Calculated properties

PBE gives rhombohedral CsO3Br [#160] a cell volume (hexagonal axes) of 340.0 Å³ and a number of atoms in the cell of 15.

PET-MAD-S 1.6 (machine-learned potential) gives monoclinic Y4ZnPdAu2Al8 [#8] a unit cell volume of 613.3 Å³ and a number of formula units Z of 2.

SG4 predicts that trigonal Pd2BiTe3 [#164] has a volume of the unit cell (12 atoms) of 291.1 Å³ and a volume per atom of 24.26 Å³.

HSE06 predicts that rhombohedral InGa3P2As2 [#160] has a volume of the conventional unit cell (hexagonal axes) of 550.9 Å³, a number of formula units Z of 3 and a volume per atom of 22.95 Å³.

r²SCAN+rVV10 gives Ge2BiInS5 [P3m1] a unit-cell volume (18 atoms) of 406.3 Å³.

r²SCAN+rVV10 gives trigonal ordered Sn1.5Si2.5GeC3 [#156] a cell volume (16 atoms) of 238.9 Å³ and a volume per atom of 14.93 Å³.

PET-OMAD-S (machine-learned potential) gives tetragonal Ba2ZrTiO6 [#99] a unit cell volume of 136.3 Å³, a number of formula units Z of 1 and a volume per atom of 13.63 Å³.

SevenNet-0 (machine-learned potential) gives zinc-blende gallium antimonide a unit cell volume (8 atoms) of 240.4 Å³ and a volume per atom of 30.05 Å³.

r2SCAN predicts that trigonal Ga4As [#164] has a unit cell volume of 221.8 Å³ and a number of formula units Z of 2.

PBEsol predicts that cubic AgCuAl2 [#225] has a unit cell volume of 233.7 Å³ and a number of atoms in the cell of 16.

r2SCAN predicts that wurtzite cadmium sulfide has a volume of the unit cell (4 atoms) of 101.9 Å³ and a volume per atom of 25.47 Å³.

PET-MAD-S 1.6 (machine-learned potential) predicts that M'-type lutetium tantalate has a conventional cell volume (Z = 2) of 141.7 Å³.

HISS gives monoclinic Ti2Al5 [#12] a unit cell volume of 220.5 Å³ and a number of formula units Z of 2.

r2SCAN gives hexagonal YZn5 [#191] a unit cell volume (Z = 1) of 99.28 Å³.

SevenNet-0 (machine-learned potential) gives Fe3C2 [Cmcm] a unit-cell volume (Z = 4) of 170.7 Å³ and a volume per atom of 8.536 Å³.

r²SCAN+rVV10 gives trigonal MgGa2H2F6 [#164] a unit cell volume of 155.3 Å³ and a number of atoms in the cell of 11.

LDA predicts that tetragonal Sc2HfAu [#123] has a unit cell volume (Z = 1) of 78.31 Å³.

r2SCAN predicts that ThCo11 [I41/amd] has a volume of the unit cell (48 atoms) of 601.0 Å³.

SevenNet-l3i5 (machine-learned potential) predicts that orthorhombic Ru3Ni5 [#65] has a cell volume of 191.3 Å³, a number of formula units Z of 2 and a volume per atom of 11.96 Å³.

HSE06+D3 gives rhombohedral sulfur a unit cell volume (hexagonal axes) of 468.8 Å³ and a number of atoms in the cell of 18.

HSE06+D3 predicts that hexagonal Mn3Ge [P63/mmc] has a cell volume of 123.1 Å³, a number of atoms in the cell of 8 and a volume per atom of 15.39 Å³.

PET-OMat-S (machine-learned potential) gives ScBi2FeO6 [R3] a unit-cell volume (hexagonal axes, 30 atoms) of 403.9 Å³.

r²SCAN+D3(BJ) gives trigonal TiSSe [#156] a conventional cell volume (Z = 3) of 183.8 Å³.

rev-vdW-DF2 predicts that tetragonal Cu2ZnSnO4 [#99] has a conventional cell volume (Z = 1) of 115.9 Å³.